Computed values

formula, space group, system, method, remark, result
Pt3TeS2Se3, P3m1, -, r2SCAN+D3(BJ), doubtful, density of states within about 0.4 eV of the Fermi level 0.212 states/eV per atom
MgPd14In, P4/mmm, "neutral O interstitial, 32-atom cell", HSE06 hybrid DFT, -, density of states within about 0.4 eV of the Fermi level 0.791 states/eV per atom
orthorhombic NbMoTi2O8, No. 21, -, DFT-LDA, "doubtful: the average over energy may be far from the value at the Fermi level itself, and can even change the other way", density of states within about 0.4 eV of the Fermi level 0.444 states/eV per atom
hexagonal Ag2CuNiIn4, No. 187, superlattice with 2/2 periodicity, DFT (PBEsol), -, density of states within about 0.4 eV of the Fermi level 0.417 states/eV per atom
L21 TaCo2Al, -, "yttrium dopant on a tantalum site (Y_Ta), 1/8 substitution", DFT (PBEsol), -, density of states within about 0.4 eV of the Fermi level 0.556 states/eV per atom; spin polarisation near the Fermi level 12.19 %; net spin moment of the cell 13.59 μB; largest spin moment on one atom 0.932 μB
tetragonal CaYPd4Si2P2, No. 99, superlattice with 1/1 periodicity, LAK, "doubtful: the k-mesh, or the interpolation on it, may be too coarse", density of states within about 0.4 eV of the Fermi level 0.391 states/eV per atom
monoclinic Y3Ni8Ag, No. 8, "neutral missing yttrium atom (v_Y) (next to 1 Ag, 12 Ni and 3 Y), calculated in a cell of 36 atoms", HSE06 hybrid DFT, -, density of states within about 0.4 eV of the Fermi level 0.581 states/eV per atom
tetragonal Y2ZrSb3, No. 139, -, BEEF-vdW, -, density of states within about 0.4 eV of the Fermi level 0.428 states/eV per atom